First-principles data

EAM (force field) gives Co8PdPtNi4 [Pm] a volume of the unit cell of 163.8 Å³ and a number of atoms in the cell of 14.

r²SCAN predicts that CuBe2Ta3N3 [P3m1] has a volume of the unit cell (Z = 1) of 93.87 Å³.

MACE-MPA-0 (machine-learned potential) gives CrTiSiC3 [P3m1] a volume of the unit cell of 67.17 Å³, a number of atoms in the cell of 6 and a volume per atom of 11.19 Å³.

GGA-PBEsol gives rock-salt TiC a volume of the unit cell of 79.14 Å³ and a number of formula units Z of 4.